{"formula": "Mg3FeAl9Si5", "sg": "P-62m", "xc": "r2SCAN meta-GGA", "plasma frequency along the a axis [eV]": 3.1, "Drude plasma energy ħω_p in the c direction [eV]": 2.9}
{"formula": "V2WMo2 intermetallic", "sg": "R-3m", "xc": "r2SCAN meta-GGA", "intraband plasma frequency Ω_p [eV]": 6.0, "⟨v_F²⟩^(1/2) [×10⁶ m/s]": 0.60, "total DOS at the Fermi level (both spins) [per eV per atom]": 0.56, "λ": 0.25, "λ_tr": 0.25, "phonon energy at which the cumulative transport electron-phonon coupling reaches half its total [meV]": 28}